Formula & Symmetry & Theory & Result \\
\hline
Mo$_{2}$NbGe & P4$_{2}$/mmc, No. 131 & r2SCAN & unit cell volume 124.7 Å³; number of atoms in the cell 8; volume per atom 15.59 Å³ \\
Hg$_{2}$MgCdSTe$_{3}$ & Amm2, No. 38 & PBE & volume of the conventional unit cell 1066 Å³; number of formula units Z 4 \\
CeO & Fm-3m, No. 225 & r2SCAN & unit cell volume 122.6 Å³; number of atoms in the cell 8 \\
BeCu$_{3}$O$_{4}$ & P4$_{2}$/mmc, No. 131 & r²SCANh & unit-cell volume (Z = 2) 153.9 Å³ \\
Sn$_{2}$S$_{3}$Se & P3m1, No. 156 & PBE+D3(BJ) & cell volume V (6 atoms) 140.3 Å³; volume per atom 23.39 Å³ \\
Pb4Cd2TeSSe4 & C2 & PET-OMAD-S (machine-learned potential) & volume of the conventional unit cell (24 atoms) 641.2 Å³; volume per atom 26.72 Å³ \\
wurtzite CdS & P63mc & PBE & cell volume 103.6 Å³; number of atoms in the cell 4 \\
SnK$_{2}$S$_{3}$ & P-1, No. 2 & r²SCAN+rVV10 & unit cell volume 350.4 Å³; number of formula units Z 2 \\
NbAgO$_{3}$ & R-3c, No. 167 & MACE-MPA-0 (machine-learned potential) & unit cell volume (hexagonal axes, Z = 6) 378.2 Å³ \\
Nb5Ga3 & I4/mcm & optB86b-vdW & unit cell volume (32 atoms) 535.0 Å³ \\
IrZnCsCl$_{6}$ & P312, No. 149 & SevenNet-l3i5+D3(BJ) (machine-learned potential) & cell volume 258.5 Å³; number of formula units Z 1 \\
GeWO$_{4}$ & Cmmm, No. 65 & r²SCAN+U & conventional cell volume 125.0 Å³; number of atoms in the cell 12 \\
Sn$_{3}$Sr$_{4}$Ge & Pmm2, No. 25 & PBEsol & unit cell volume 258.3 Å³; number of formula units Z 1; volume per atom 32.29 Å³ \\
Mo$_{5}$W$_{2}$N$_{7}$ & P-6m2, No. 187 & PBEsol & cell volume V (Z = 1) 139.7 Å³ \\
HfMgNa$_{2}$Te$_{4}$ & P2/m, No. 10 & HISS & unit-cell volume (8 atoms) 231.2 Å³ \\
chalcopyrite AlCuSe$_{2}$ & - & OFR2 & volume of the conventional unit cell (16 atoms) 339.7 Å³; volume per atom 21.23 Å³ \\
Bi$_{2}$SnS$_{2}$Te$_{2}$ & I-4m2, No. 119 & PET-MAD-S 1.6 (machine-learned potential) & volume of the unit cell 417.1 Å³; number of atoms in the cell 14 \\
Mo$_{2}$AsP$_{3}$ & Cm, No. 8 & r2SCAN & unit cell volume 183.6 Å³; number of formula units Z 2 \\
GaNi$_{3}$Mo$_{6}$N$_{2}$ & C2, No. 5 & r2SCAN & volume of the unit cell (Z = 12) 1773 Å³ \\
Cs$_{3}$TaPo$_{4}$ & No. 217 & MS0 & unit-cell volume (16 atoms) 834.5 Å³ \\
body-centered tetragonal In & - & PBE & unit cell volume (2 atoms) 55.94 Å³ \\
Sc$_{2}$Y$_{2}$BN$_{5}$ & I4/mmm, No. 139 & PBE & cell volume (20 atoms) 250.2 Å³; volume per atom 12.51 Å³ \\
MgSmBa$_{2}$N$_{3}$ & P4/mmm, No. 123 & r2SCAN & cell volume (7 atoms) 146.4 Å³ \\
Ba$_{4}$GeTeBr$_{2}$ & P2/m, No. 10 & SG4 & cell volume V 312.9 Å³; number of atoms in the cell 8 \\
ZnRhHf$_{4}$ & P4/mmm, No. 123 & r2SCAN & volume of the conventional unit cell (Z = 1) 114.3 Å³; volume per atom 19.05 Å³ \\
Zn$_{3}$CdSe$_{4}$ & I-42m, No. 121 & Stillinger-Weber (force field) & volume of the conventional unit cell 382.6 Å³; number of formula units Z 2 \\
MgNa$_{2}$SbH & P4/mmm, No. 123 & rev-vdW-DF2 & volume of the unit cell 96.62 Å³; number of atoms in the cell 5 \\
Ti$_{3}$HfC$_{4}$ & Cmmm, No. 65 & PET-OMat-S (machine-learned potential) & conventional cell volume 173.3 Å³; number of formula units Z 2 \\
Pt$_{3}$OsSc$_{4}$ & P4/mmm, No. 123 & r2SCAN & unit cell volume (8 atoms) 138.6 Å³; volume per atom 17.33 Å³ \\
V$_{2}$WNbO$_{8}$ & Pmmm, No. 47 & MACE-MPA-0 (machine-learned potential) & conventional cell volume (12 atoms) 139.2 Å³ \\
Pt2CuAl & I4/mmm & r²SCAN+SOC & conventional cell volume (Z = 2) 109.9 Å³ \\
Pb$_{6}$SeS$_{2}$Te$_{3}$ & P31m, No. 157 & PBEsol & unit cell volume (12 atoms) 454.8 Å³ \\